First-principles data

With HSE06+SOC, we obtain for p-type conduction in LaYO2Se (space group P21/m) a Seebeck coefficient at 900 K (doping 1e+18 per cm³) of 679 μV/K, a Seebeck coefficient at 900 K (doping 1e+19 per cm³) of 481 μV/K, a Seebeck coefficient at 900 K (doping 1e+20 per cm³) of 285 μV/K and a Seebeck coefficient at 900 K (doping 1e+21 per cm³) of 111 μV/K.

Calculations on SbSeCl (space group P63mc) with r2SCAN+D3(BJ) yield an elastic constant C33 of 27.82 GPa, an elastic constant C44 of 10.04 GPa and a Poisson's ratio (Hill average) of 0.270.